Computed values

Mg$_{2}$CdZn$_{2}$S$_{5}$ (space group No. 119), holes | HSE06 with spin–orbit coupling | Seebeck coefficient S at T = 600 K and doping concentration 1e+18 cm⁻³: 719 μV K⁻¹ | Seebeck coefficient S at T = 600 K and doping concentration 1e+19 cm⁻³: 520 μV K⁻¹ | Seebeck coefficient S at T = 600 K and doping concentration 1e+20 cm⁻³: 324 μV K⁻¹ | Seebeck coefficient S at T = 600 K and doping concentration 1e+21 cm⁻³: 146 μV K⁻¹
Ag$_{2}$Cu$_{2}$TiS$_{4}$ (space group No. 121), electrons | HSE06 with spin–orbit coupling | Seebeck coefficient S at T = 600 K and doping concentration 1e+18 cm⁻³: -724 μV K⁻¹ | Seebeck coefficient S at T = 600 K and doping concentration 1e+19 cm⁻³: -526 μV K⁻¹ | Seebeck coefficient S at T = 600 K and doping concentration 1e+20 cm⁻³: -331 μV K⁻¹ | Seebeck coefficient S at T = 600 K and doping concentration 1e+21 cm⁻³: -156 μV K⁻¹
Li$_{3}$Ag$_{2}$Ge$_{3}$ (space group No. 224), electrons | r2SCAN with spin–orbit coupling (remark: The undoped crystal's own electrons and holes change the coefficient by 10 μV/K or more up to 10²¹ per cm³ at 300 K, up to 10²¹ at 600 K and up to 10²¹ at 900 K, and the second set's often at heavier doping and lower temperature too. Those values hang on the overlap, and on giving electrons and holes the same relaxation time. r2SCAN can close a real gap. HSE06 gives these bands no gap) | Seebeck coefficient S at T = 600 K and doping concentration 1e+18 cm⁻³: -19 μV K⁻¹ | Seebeck coefficient S at T = 600 K and doping concentration 1e+19 cm⁻³: -19 μV K⁻¹ | Seebeck coefficient S at T = 600 K and doping concentration 1e+20 cm⁻³: -21 μV K⁻¹ | Seebeck coefficient S at T = 600 K and doping concentration 1e+21 cm⁻³: -28 μV K⁻¹
Ag$_{2}$Te (space group No. 19), electrons | HSE06 with spin–orbit coupling | Seebeck coefficient S at T = 600 K and doping concentration 1e+18 cm⁻³: -11 μV K⁻¹ | Seebeck coefficient S at T = 600 K and doping concentration 1e+19 cm⁻³: -32 μV K⁻¹ | Seebeck coefficient S at T = 600 K and doping concentration 1e+20 cm⁻³: -42 μV K⁻¹
CsAlBr4 (space group Pnma), holes | HSE06 with spin–orbit coupling | Seebeck coefficient S at T = 600 K and doping concentration 1e+18 cm⁻³: 740 μV K⁻¹ | Seebeck coefficient S at T = 600 K and doping concentration 1e+19 cm⁻³: 541 μV K⁻¹ | Seebeck coefficient S at T = 600 K and doping concentration 1e+20 cm⁻³: 344 μV K⁻¹ | Seebeck coefficient S at T = 600 K and doping concentration 1e+21 cm⁻³: 154 μV K⁻¹
MgRuSn$_{4}$ (space group No. 140), holes | HSE06 with spin–orbit coupling | Seebeck coefficient S at T = 600 K and doping concentration 1e+18 cm⁻³: 3 μV K⁻¹ | Seebeck coefficient S at T = 600 K and doping concentration 1e+19 cm⁻³: 3 μV K⁻¹ | Seebeck coefficient S at T = 600 K and doping concentration 1e+20 cm⁻³: 5 μV K⁻¹ | Seebeck coefficient S at T = 600 K and doping concentration 1e+21 cm⁻³: 8 μV K⁻¹
LaInTe$_{2}$ (space group No. 38), holes | r2SCAN with spin–orbit coupling (remark: The undoped crystal's own electrons and holes change the coefficient by 10 μV/K or more up to 10¹⁹ per cm³ at 600 K and up to 10²⁰ at 900 K, and the second set's often at heavier doping and lower temperature too. Those values, of which some even have their sign reversed, hang on the gap, and on giving electrons and holes the same relaxation time. r2SCAN usually makes a gap too narrow. HSE06 gives these bands a gap of 0.41 eV) | Seebeck coefficient S at T = 600 K and doping concentration 1e+18 cm⁻³: -32 μV K⁻¹ | Seebeck coefficient S at T = 600 K and doping concentration 1e+19 cm⁻³: 248 μV K⁻¹ | Seebeck coefficient S at T = 600 K and doping concentration 1e+20 cm⁻³: 138 μV K⁻¹ | Seebeck coefficient S at T = 600 K and doping concentration 1e+21 cm⁻³: 63 μV K⁻¹
Gd2S3-type Y$_{2}$O$_{3}$, holes | r2SCAN with spin–orbit coupling | Seebeck coefficient S at T = 600 K and doping concentration 1e+18 cm⁻³: 815 μV K⁻¹ | Seebeck coefficient S at T = 600 K and doping concentration 1e+19 cm⁻³: 616 μV K⁻¹ | Seebeck coefficient S at T = 600 K and doping concentration 1e+20 cm⁻³: 418 μV K⁻¹ | Seebeck coefficient S at T = 600 K and doping concentration 1e+21 cm⁻³: 221 μV K⁻¹
YSc$_{3}$S$_{6}$ (space group No. 11), electrons | HSE06 with spin–orbit coupling | Seebeck coefficient S at T = 600 K and doping concentration 1e+18 cm⁻³: -556 μV K⁻¹ | Seebeck coefficient S at T = 600 K and doping concentration 1e+19 cm⁻³: -359 μV K⁻¹ | Seebeck coefficient S at T = 600 K and doping concentration 1e+20 cm⁻³: -171 μV K⁻¹ | Seebeck coefficient S at T = 600 K and doping concentration 1e+21 cm⁻³: -35 μV K⁻¹
BaSr2Sb2 (space group P-3m1), holes | HSE06 with spin–orbit coupling | Seebeck coefficient S at T = 600 K and doping concentration 1e+18 cm⁻³: 612 μV K⁻¹ | Seebeck coefficient S at T = 600 K and doping concentration 1e+19 cm⁻³: 415 μV K⁻¹ | Seebeck coefficient S at T = 600 K and doping concentration 1e+20 cm⁻³: 232 μV K⁻¹ | Seebeck coefficient S at T = 600 K and doping concentration 1e+21 cm⁻³: 105 μV K⁻¹
β-SrGe(PO$_{4}$)$_{2}$, electrons | HSE06 with spin–orbit coupling | Seebeck coefficient S at T = 600 K and doping concentration 1e+18 cm⁻³: -548 μV K⁻¹ | Seebeck coefficient S at T = 600 K and doping concentration 1e+19 cm⁻³: -353 μV K⁻¹ | Seebeck coefficient S at T = 600 K and doping concentration 1e+20 cm⁻³: -183 μV K⁻¹ | Seebeck coefficient S at T = 600 K and doping concentration 1e+21 cm⁻³: -90 μV K⁻¹
C$_{3}$H$_{9}$Li$_{2}$NO$_{7}$S (space group No. 2), electrons | HSE06 with spin–orbit coupling (remark: The electrons are so heavy that they may hop rather than move in bands, which the calculation assumes) | Seebeck coefficient S at T = 600 K and doping concentration 1e+18 cm⁻³: -732 μV K⁻¹ | Seebeck coefficient S at T = 600 K and doping concentration 1e+19 cm⁻³: -534 μV K⁻¹ | Seebeck coefficient S at T = 600 K and doping concentration 1e+20 cm⁻³: -334 μV K⁻¹ | Seebeck coefficient S at T = 600 K and doping concentration 1e+21 cm⁻³: -125 μV K⁻¹
InO (space group No. 139), electrons | HSE06 with spin–orbit coupling | Seebeck coefficient S at T = 600 K and doping concentration 1e+18 cm⁻³: -374 μV K⁻¹ | Seebeck coefficient S at T = 600 K and doping concentration 1e+19 cm⁻³: -187 μV K⁻¹ | Seebeck coefficient S at T = 600 K and doping concentration 1e+20 cm⁻³: -58 μV K⁻¹
C$_{5}$H$_{6}$BiCl$_{4}$N (space group No. 9), electrons | HSE06 with spin–orbit coupling | Seebeck coefficient S at T = 600 K and doping concentration 1e+18 cm⁻³: -680 μV K⁻¹ | Seebeck coefficient S at T = 600 K and doping concentration 1e+19 cm⁻³: -482 μV K⁻¹ | Seebeck coefficient S at T = 600 K and doping concentration 1e+20 cm⁻³: -286 μV K⁻¹ | Seebeck coefficient S at T = 600 K and doping concentration 1e+21 cm⁻³: -95 μV K⁻¹
Rb$_{2}$TeSe$_{2}$ (space group No. 36), holes | r2SCAN with spin–orbit coupling (remark: The undoped crystal's own electrons and holes change the coefficient by 10 μV/K or more up to 10¹⁹ per cm³ at 900 K, and the second set's often at heavier doping and lower temperature too. Those values hang on the gap, and on giving electrons and holes the same relaxation time. r2SCAN usually makes a gap too narrow. HSE06 gives these bands a gap of 1.41 eV) | Seebeck coefficient S at T = 600 K and doping concentration 1e+18 cm⁻³: 682 μV K⁻¹ | Seebeck coefficient S at T = 600 K and doping concentration 1e+19 cm⁻³: 485 μV K⁻¹ | Seebeck coefficient S at T = 600 K and doping concentration 1e+20 cm⁻³: 290 μV K⁻¹ | Seebeck coefficient S at T = 600 K and doping concentration 1e+21 cm⁻³: 111 μV K⁻¹
NaCdVO$_{4}$ (space group No. 63), holes | HSE06 with spin–orbit coupling | Seebeck coefficient S at T = 600 K and doping concentration 1e+18 cm⁻³: 703 μV K⁻¹ | Seebeck coefficient S at T = 600 K and doping concentration 1e+19 cm⁻³: 506 μV K⁻¹ | Seebeck coefficient S at T = 600 K and doping concentration 1e+20 cm⁻³: 316 μV K⁻¹ | Seebeck coefficient S at T = 600 K and doping concentration 1e+21 cm⁻³: 169 μV K⁻¹
MgInGaSe$_{4}$ (space group No. 82), holes | HSE06 with spin–orbit coupling | Seebeck coefficient S at T = 600 K and doping concentration 1e+18 cm⁻³: 694 μV K⁻¹ | Seebeck coefficient S at T = 600 K and doping concentration 1e+19 cm⁻³: 496 μV K⁻¹ | Seebeck coefficient S at T = 600 K and doping concentration 1e+20 cm⁻³: 301 μV K⁻¹ | Seebeck coefficient S at T = 600 K and doping concentration 1e+21 cm⁻³: 132 μV K⁻¹
CdInPSe (space group R3m), electrons | r2SCAN with spin–orbit coupling | Seebeck coefficient S at T = 600 K and doping concentration 1e+18 cm⁻³: -274 μV K⁻¹ | Seebeck coefficient S at T = 600 K and doping concentration 1e+19 cm⁻³: -113 μV K⁻¹
NaSr$_{3}$BiO$_{6}$ (space group No. 167), electrons | HSE06 with spin–orbit coupling | Seebeck coefficient S at T = 600 K and doping concentration 1e+18 cm⁻³: -488 μV K⁻¹ | Seebeck coefficient S at T = 600 K and doping concentration 1e+19 cm⁻³: -292 μV K⁻¹ | Seebeck coefficient S at T = 600 K and doping concentration 1e+20 cm⁻³: -121 μV K⁻¹
SrMg5Sb4 (space group P-3m1), holes | HSE06 with spin–orbit coupling | Seebeck coefficient S at T = 600 K and doping concentration 1e+18 cm⁻³: 471 μV K⁻¹ | Seebeck coefficient S at T = 600 K and doping concentration 1e+19 cm⁻³: 285 μV K⁻¹ | Seebeck coefficient S at T = 600 K and doping concentration 1e+20 cm⁻³: 131 μV K⁻¹ | Seebeck coefficient S at T = 600 K and doping concentration 1e+21 cm⁻³: 39 μV K⁻¹
Cu$_{2}$SnSeS$_{2}$ (space group No. 36), electrons | HSE06 with spin–orbit coupling | Seebeck coefficient S at T = 600 K and doping concentration 1e+18 cm⁻³: -318 μV K⁻¹ | Seebeck coefficient S at T = 600 K and doping concentration 1e+19 cm⁻³: -150 μV K⁻¹ | Seebeck coefficient S at T = 600 K and doping concentration 1e+20 cm⁻³: -85 μV K⁻¹
Sr5Bi2OS (space group P4/mmm), electrons | r2SCAN with spin–orbit coupling (remark: The undoped crystal's own electrons and holes change the coefficient by 10 μV/K or more up to 10¹⁸ per cm³ at 900 K, and the second set's often at heavier doping and lower temperature too. Those values hang on the gap, and on giving electrons and holes the same relaxation time. r2SCAN usually makes a gap too narrow) | Seebeck coefficient S at T = 600 K and doping concentration 1e+18 cm⁻³: -467 μV K⁻¹ | Seebeck coefficient S at T = 600 K and doping concentration 1e+19 cm⁻³: -277 μV K⁻¹ | Seebeck coefficient S at T = 600 K and doping concentration 1e+20 cm⁻³: -130 μV K⁻¹ | Seebeck coefficient S at T = 600 K and doping concentration 1e+21 cm⁻³: -69 μV K⁻¹
Mg$_{3}$Sn$_{2}$O$_{7}$ (space group No. 36), holes | r2SCAN with spin–orbit coupling (remark: The holes are so heavy that they may hop rather than move in bands, which the calculation assumes) | Seebeck coefficient S at T = 600 K and doping concentration 1e+18 cm⁻³: 858 μV K⁻¹ | Seebeck coefficient S at T = 600 K and doping concentration 1e+19 cm⁻³: 660 μV K⁻¹ | Seebeck coefficient S at T = 600 K and doping concentration 1e+20 cm⁻³: 462 μV K⁻¹ | Seebeck coefficient S at T = 600 K and doping concentration 1e+21 cm⁻³: 265 μV K⁻¹
MgGeO3 (space group P21/m), holes | HSE06 with spin–orbit coupling | Seebeck coefficient S at T = 600 K and doping concentration 1e+18 cm⁻³: 846 μV K⁻¹ | Seebeck coefficient S at T = 600 K and doping concentration 1e+19 cm⁻³: 648 μV K⁻¹ | Seebeck coefficient S at T = 600 K and doping concentration 1e+20 cm⁻³: 450 μV K⁻¹ | Seebeck coefficient S at T = 600 K and doping concentration 1e+21 cm⁻³: 254 μV K⁻¹
Ba$_{6}$ZrS$_{8}$ (space group No. 225), electrons | r2SCAN with spin–orbit coupling | Seebeck coefficient S at T = 600 K and doping concentration 1e+18 cm⁻³: -642 μV K⁻¹ | Seebeck coefficient S at T = 600 K and doping concentration 1e+19 cm⁻³: -444 μV K⁻¹ | Seebeck coefficient S at T = 600 K and doping concentration 1e+20 cm⁻³: -251 μV K⁻¹ | Seebeck coefficient S at T = 600 K and doping concentration 1e+21 cm⁻³: -89 μV K⁻¹
Y$_{2}$Be$_{2}$GeO$_{7}$ (space group No. 113), holes | r2SCAN with spin–orbit coupling (remark: The holes are so heavy that they may hop rather than move in bands, which the calculation assumes) | Seebeck coefficient S at T = 600 K and doping concentration 1e+18 cm⁻³: 846 μV K⁻¹ | Seebeck coefficient S at T = 600 K and doping concentration 1e+19 cm⁻³: 648 μV K⁻¹ | Seebeck coefficient S at T = 600 K and doping concentration 1e+20 cm⁻³: 449 μV K⁻¹ | Seebeck coefficient S at T = 600 K and doping concentration 1e+21 cm⁻³: 251 μV K⁻¹
orthorhombic LaLuO$_{3}$, holes | r2SCAN with spin–orbit coupling | Seebeck coefficient S at T = 600 K and doping concentration 1e+18 cm⁻³: 806 μV K⁻¹ | Seebeck coefficient S at T = 600 K and doping concentration 1e+19 cm⁻³: 607 μV K⁻¹ | Seebeck coefficient S at T = 600 K and doping concentration 1e+20 cm⁻³: 410 μV K⁻¹ | Seebeck coefficient S at T = 600 K and doping concentration 1e+21 cm⁻³: 220 μV K⁻¹
CdO (space group P63mc), holes | r2SCAN with spin–orbit coupling (remark: The undoped crystal's own electrons and holes change the coefficient by 10 μV/K or more up to 10¹⁹ per cm³ at 300 K, up to 10²⁰ at 600 K and up to 10²⁰ at 900 K, and the second set's often at heavier doping and lower temperature too. Those values, of which some even have their sign reversed, hang on the gap, and on giving electrons and holes the same relaxation time. r2SCAN usually makes a gap too narrow) | Seebeck coefficient S at T = 600 K and doping concentration 1e+18 cm⁻³: -102 μV K⁻¹ | Seebeck coefficient S at T = 600 K and doping concentration 1e+19 cm⁻³: -55 μV K⁻¹ | Seebeck coefficient S at T = 600 K and doping concentration 1e+20 cm⁻³: 269 μV K⁻¹ | Seebeck coefficient S at T = 600 K and doping concentration 1e+21 cm⁻³: 167 μV K⁻¹
α-Hg$_{2}$MoO$_{4}$ (space group No. 15), electrons | HSE06 with spin–orbit coupling | Seebeck coefficient S at T = 600 K and doping concentration 1e+18 cm⁻³: -668 μV K⁻¹ | Seebeck coefficient S at T = 600 K and doping concentration 1e+19 cm⁻³: -470 μV K⁻¹ | Seebeck coefficient S at T = 600 K and doping concentration 1e+20 cm⁻³: -276 μV K⁻¹ | Seebeck coefficient S at T = 600 K and doping concentration 1e+21 cm⁻³: -108 μV K⁻¹
Ca$_{3}$AlN$_{3}$ (space group No. 14), electrons | r2SCAN with spin–orbit coupling | Seebeck coefficient S at T = 600 K and doping concentration 1e+18 cm⁻³: -620 μV K⁻¹ | Seebeck coefficient S at T = 600 K and doping concentration 1e+19 cm⁻³: -426 μV K⁻¹ | Seebeck coefficient S at T = 600 K and doping concentration 1e+20 cm⁻³: -262 μV K⁻¹ | Seebeck coefficient S at T = 600 K and doping concentration 1e+21 cm⁻³: -138 μV K⁻¹
Zr$_{6}$O$_{11}$ (space group No. 25), holes | HSE06 with spin–orbit coupling | Seebeck coefficient S at T = 600 K and doping concentration 1e+18 cm⁻³: 608 μV K⁻¹ | Seebeck coefficient S at T = 600 K and doping concentration 1e+19 cm⁻³: 410 μV K⁻¹ | Seebeck coefficient S at T = 600 K and doping concentration 1e+20 cm⁻³: 213 μV K⁻¹ | Seebeck coefficient S at T = 600 K and doping concentration 1e+21 cm⁻³: 66 μV K⁻¹
baylissite (K$_{2}$Mg(CO$_{3}$)$_{2}$·4H$_{2}$O), electrons | r2SCAN with spin–orbit coupling | Seebeck coefficient S at T = 600 K and doping concentration 1e+18 cm⁻³: -517 μV K⁻¹ | Seebeck coefficient S at T = 600 K and doping concentration 1e+19 cm⁻³: -321 μV K⁻¹ | Seebeck coefficient S at T = 600 K and doping concentration 1e+20 cm⁻³: -142 μV K⁻¹